DFT results

Crystal  Space group  Case  Theory  Result
Ti5Pt  #65  +3% uniaxial strain along [010], other dimensions held  LDA  DOS within ~0.2 eV of EF 1.272 states/eV per atom
Ca2Al2O5  #46  H interstitial (H_i)  r²SCAN with HSE06 band edges  transition level ε(1-/1+) measured from the VBM 2.85 eV; transition level ε(1-/1+) measured down from the CBM 2.45 eV
BaCu2HfSe4  #23  -  r²SCAN+SOC  Eg (r2SCAN+SOC) 1.35 eV
Dy3WO6(BO3)  #173  at 300 K  r2SCAN  wavenumber below which vibrational modes carry 50% of the heat current 47 1/cm; wavenumber below which vibrational modes carry 90% of the heat current 144 1/cm
Sr3SnSe4  #123  Sn-119 Mossbauer data  r²SCAN+rVV10  Sn isomer shift δ (vs. CaSnO3 or SnO2) 3.84 mm/s; Sn Mössbauer ΔEQ -0.10 mm/s; Vzz(Sn) 1.21 ×10²¹ V/m²; ηQ(Sn) 0.00
CuAuSe3  #62  -  r2SCAN  density of states at the Fermi energy 0.33 per eV per atom
C2H6N4O4PRb  #43  (110) slab, H termination above O (out of O2H2), N, C (out of CH), H, H (out of CH), H, ON, OH2 (out of O2H2), 2 N and O  r²SCAN+rVV10  surface energy 0.35 J m⁻²
MnNiZn  Imm2  -  r2SCAN  magnetic polarization J 1.33 T; degree of spin polarisation at the Fermi energy -1 %